Computed values

SevenNet-0 (machine-learned potential) predicts that intermetallic CaMgSc2Zn4 [R-3m, #166] has a volume of 19.9 Å³/atom.

HSE06 hybrid DFT gives a pair made of hafnium on the zirconium site and yttrium on the zirconium site in monoclinic zirconium dioxide [P21/c, #14] a binding energy (positive if they attract) (Fermi level at mid-gap) of 0.01 eV, a binding energy (positive if they attract) (Fermi level at the conduction band's bottom) of 0.01 eV and a binding energy (positive if they attract) (between neutral defects) of 0.01 eV.